{"compound": "WSi2N4 on ZrNCl", "method": "r2SCAN+rVV10", "interlayer adhesion energy [meV/Å^2]": 17.33, "van der Waals gap [Å]": 3.248, "interface dipole barrier [eV]": 0.007}
{"compound": "MoSi2N4 on BiI3", "method": "r2SCAN+rVV10", "interlayer adhesion energy [meV/Å^2]": 13.5, "van der Waals gap [Å]": 3.53, "interface dipole barrier [eV]": -0.0632}
{"compound": "ZrSeS/MoSTe heterobilayer", "method": "r2SCAN+rVV10", "remark": "unreliable, as it has next to no gap", "interlayer adhesion energy [meV/Å^2]": 16.2, "van der Waals gap [Å]": 3.58}
{"compound": "BiOBr on Bi2Se3", "method": "r2SCAN+rVV10", "interlayer adhesion energy [meV/Å^2]": 11.82, "van der Waals gap [Å]": 3.435}
{"compound": "Mo0.5W0.5Se2 on HfSe2", "method": "r2SCAN+rVV10", "interlayer adhesion energy [meV/Å^2]": 15.7, "van der Waals gap [Å]": 3.50, "interface dipole barrier [eV]": -0.0544}
{"compound": "MoSi2N4/germanium selenide heterobilayer", "method": "r2SCAN+rVV10", "interlayer adhesion energy [meV/Å^2]": 18.92, "van der Waals gap [Å]": 3.322, "interface dipole barrier [eV]": -0.20}
{"compound": "tin disulfide/bismuth telluride heterobilayer", "method": "r2SCAN+rVV10", "interlayer adhesion energy [meV/Å^2]": 13.2, "van der Waals gap [Å]": 3.42, "interface dipole barrier [eV]": 0.128}
{"compound": "aluminum oxychloride/MoSi2N4 heterobilayer", "method": "r2SCAN+rVV10", "interlayer adhesion energy [meV/Å^2]": 15.2, "van der Waals gap [Å]": 3.26, "interface dipole barrier [eV]": -0.0260}
{"compound": "hafnium trisulfide/BiITe heterobilayer", "method": "r2SCAN+rVV10", "interlayer adhesion energy [meV/Å^2]": 13.90, "van der Waals gap [Å]": 3.538}
{"compound": "tungsten ditelluride/WSeTe heterobilayer", "method": "r2SCAN+rVV10", "interlayer adhesion energy [meV/Å^2]": 17.43, "van der Waals gap [Å]": 3.923, "interface dipole barrier [eV]": 0.036}
{"compound": "WSTe on MoTeSe", "method": "r2SCAN+rVV10", "interlayer adhesion energy [meV/Å^2]": 18.10, "van der Waals gap [Å]": 3.704, "interface dipole barrier [eV]": -0.151}
{"compound": "W0.5Mo0.5Se2/platinum diselenide heterobilayer", "method": "r2SCAN+rVV10", "interlayer adhesion energy [meV/Å^2]": 15.9, "van der Waals gap [Å]": 3.49, "interface dipole barrier [eV]": -0.0557}
{"compound": "PbBi2Te4/phosphorene heterobilayer", "method": "r2SCAN+rVV10", "interlayer adhesion energy [meV/Å^2]": 16.5, "van der Waals gap [Å]": 3.49, "interface dipole barrier [eV]": -0.0477}
{"compound": "CdPSe3 on GaS", "method": "r2SCAN+rVV10", "interlayer adhesion energy [meV/Å^2]": 12.5, "van der Waals gap [Å]": 3.51, "interface dipole barrier [eV]": 0.00838}